Simulation summary

Task: estimate the DFT (PBEsol) result for BaYSb in I4/mmm (at the lattice parameters of BaYBi).
Answer: density of states within about 0.2 eV of the Fermi level 1.391 states/eV per atom

Q: What does DFT (r2SCAN) give for AuIn$_{8}$Sn$_{2}$ in C2/m?
A: The permittivity at 633 nm (ε1) is -33 and the permittivity at 633 nm (ε2) is 23.

Task: estimate the r²SCAN+rVV10 result for CeAgCl$_{5}$ in C2/c.
Answer: energy above hull 47 meV/atom, cohesive energy 3.80 eV/atom and density 3.64 g/cm³

Task: estimate the r²SCAN+rVV10 with HSE06 band edges result for Fm-3m ThSe(100) on P63/m Si3N4(10-10) (remark: this method failed a lab check: a barrier's change between two metals on one substrate).
Answer: electron barrier 3.10 eV and hole barrier 2.69 eV

Q: What does r²SCAN with spin–orbit coupling give for BiInSeS$_{2}$ in P2$_{1}$/m?
A: The valence spin splitting is 0.00 meV, the valence spin splitting coefficient α is 0.00 eV Å, the conduction spin splitting is 0.00 meV and the conduction spin splitting coefficient α is 0.00 eV Å.

Task: estimate the r²SCAN with HSE06's shift result for amorphous Bi$_{2}$O$_{3}$–SiO$_{2}$–Nb$_{2}$O$_{5}$ (59.5 mol% Bi$_{2}$O$_{3}$, 27.6 mol% SiO$_{2}$, 12.9 mol% Nb$_{2}$O$_{5}$) (remark: a learned potential made the glass).
Answer: calculated Tauc gap 3.507 eV and refractive index at 633 nm 2.240

Q: What does r²SCAN+U give for Co3MnF12 in P-1?
A: The density is 3.99 g/cm³ and the energy above competing phases is 5 meV/atom.

Q: What does HSE06 with spin–orbit coupling give for hole transport in CaZrTeO$_{6}$ in P$\bar{3}$1c (remark: The holes are so heavy that they may hop rather than move in bands, which the calculation assumes)?
A: The highest power factor over relaxation time (300 K) is 21 ×10¹⁰ W/(m K² s), the highest power factor over relaxation time (600 K) is 22 ×10¹⁰ W/(m K² s) and the highest power factor over relaxation time (900 K) is 22 ×10¹⁰ W/(m K² s).

Q: What does DFT (r2SCAN) give for BeTe in F-43m (at 300 K)?
A: The frequency below which heat is carried (50%) is 87 cm-1 and the frequency below which heat is carried (90%) is 125 cm-1.

Task: estimate the DFT (PBEsol) result for CaFe$_{2}$Al$_{3}$ in P4/mmm (applied [110]–[001] shear of +2.25%) (remark: doubtful: it relaxed to a cell whose proportions differ from the given one's by over 8%).
Answer: lowest optical phonon at the zone centre (negative if imaginary) 139.3 cm⁻¹

Task: estimate the DFT (PBEsol) result for a (001) slab of Au$_{2}$Ga$_{5}$ (ca. 10 Å thick, in the ordered crystal's own setting, outermost Au sites occupied by Hg).
Answer: density of states within about 0.2 eV of the Fermi level 0.349 states/eV per atom

Q: What does DFT (r2SCAN) give for tantalum dissolved at low concentration in HfMn$_{6}$Ge$_{6}$ in P6/mmm (remark: it replaces Hf; with a chemical potential of -1.59 eV for the replaced atom)?
A: The heat of solution from its element is -0.14 eV.